DFT results

When Fe6WTa6 (R-3m) is calculated with r2SCAN meta-GGA, the largest atomic magnetic moment is 2.32 μB, the magnetisation μ_0M is 0.00 T, the Fermi-level spin polarization magnitude is 0.00 % and the lowest energy among non-FM spin configurations, referenced to FM is -50 meV per magnetic atom.

We ran r2SCAN meta-GGA on In2Ag4Ba3 (C2/m) and found that its heat of formation is -0.34 eV atom⁻¹.

When P63/mmc WSe2(0001) on P42/mnm MgH2(110) is calculated with r2SCAN+rVV10, the separation work is 0.273 J/m2, the minimum distance across the interface d_min is 2.88 Å and the interfacial dipole shift is -0.0619 eV.

When Sn8Ca3Ba (R32) is calculated with r2SCAN meta-GGA, the frequency of the lowest Γ-point optical mode (negative values denote imaginary frequencies) is -63.51 cm-1.

We ran HSE06 fit to orders on FeO2 (P42/mnm) (transition: Néel) and found that its T_N^MF (HSE06, energy mapping) is 604 K, its paramagnetic Curie temperature θ_p by energy-mapping analysis with HSE06 is -502 K, its spin-wave bandwidth (HSE06, total-energy mapping) is 79 meV and its magnon velocity from HSE06 energy mapping is 31.2 km/s.

When TaCo2 (I4/mmm) is calculated with vdW-DF-cx (remark: doubtful: it includes the strain energy of another functional's geometry), the heat of formation is -0.05 eV atom⁻¹.

When PbBiTe3 (P-31m) (on the lattice of GeBiTe3) is calculated with r2SCAN+D3(BJ), the mean NN distance is 2.901 Å and the mean distance between the lead site and the 4 closest atoms is 2.846 Å.

We ran HSEsol on GaZnCuS3 (Cm) and found that its V/N is 18.7 Å³ per atom.

We ran HSE06 hybrid DFT on Hf2Ba3O7 (I4/mmm) and found that its theoretical minimum direct energy gap is 5.28 eV, its theoretical density is 7.72 g cm⁻³ and its energy relative to competing phases is -1 meV atom⁻¹.

When the (1 0 1) surface of Zn2Cu4Ca (I4/mmm) (film thickness 7.8 Å) is calculated with HSE06 hybrid DFT, the theoretical energy band gap is 0.00 eV.

We ran HSE06 hybrid DFT on BaCaTi2O6 (Amm2) and found that its theoretical minimum direct energy gap is 4.15 eV, its theoretical energy gap including spin-orbit interaction is 3.78 eV, its theoretical density is 5.03 g cm⁻³ and its energy relative to competing phases is 29 meV atom⁻¹.

When BiCsSb (Fmmm) is calculated with HSE06 hybrid DFT, the theoretical energy band gap is 0.94 eV.